compound, space group, system, method, remark, result
Cr2RhN, R3m, "(11-20) surface, 4.0 Å film", PBEsol+DMFT, -, maximum PM-phase persistent d-shell moment 0.805 μB; maximum equal-time d-shell moment 2.182 μB; m*/m_band 1.633
NiPd2, I4/mmm, -, PBEsol+DMFT, -, maximum PM-phase persistent d-shell moment 0.736 μB; maximum equal-time d-shell moment 1.065 μB
PbNi3, P6_3/mmc, -, PBEsol+DMFT, -, maximum PM-phase persistent d-shell moment 0.107 μB; maximum equal-time d-shell moment 0.988 μB; m*/m_band 1.628
GaMnSr2O5, Ima2, "neutral interstitial Cu atom (Cu_{i}), 36 atoms per supercell", PBEsol+DMFT, -, maximum PM-phase persistent d-shell moment 4.628 μB; maximum equal-time d-shell moment 4.668 μB
VN, P-62m, at the lattice parameters of TiN, PBEsol+DMFT, -, maximum PM-phase persistent d-shell moment 0.119 μB; maximum equal-time d-shell moment 1.719 μB; m*/m_band 1.329
Cu3MgO4, Cmmm, -, PBEsol+DMFT, -, maximum PM-phase persistent d-shell moment 0.895 μB; maximum equal-time d-shell moment 0.953 μB
wolframite WNiO4, -, (100)-plane biaxial strain: -1.5%, PBEsol+DMFT, not the ground state, maximum PM-phase persistent d-shell moment 1.845 μB; maximum equal-time d-shell moment 1.892 μB
Sc3IrRhPb, I4/mmm, I4/mmm order with 100% unlike pairs, PBEsol+DMFT, -, maximum PM-phase persistent d-shell moment 0.068 μB; maximum equal-time d-shell moment 1.194 μB; m*/m_band 1.031
InTi2Ge, P4/mmm, -, PBEsol+DMFT, -, maximum PM-phase persistent d-shell moment 0.156 μB; maximum equal-time d-shell moment 1.632 μB; m*/m_band 1.223
InMo3, P4/mmm, -, PBEsol+DMFT, -, maximum PM-phase persistent d-shell moment 0.130 μB; maximum equal-time d-shell moment 1.785 μB; m*/m_band 1.145
AgNi7, R-3m, -, PBEsol+DMFT, -, maximum PM-phase persistent d-shell moment 0.363 μB; maximum equal-time d-shell moment 1.045 μB; m*/m_band 2.475
NiPTe, P3m1, -, PBEsol+DMFT, -, maximum PM-phase persistent d-shell moment 0.024 μB; maximum equal-time d-shell moment 1.008 μB; m*/m_band 1.070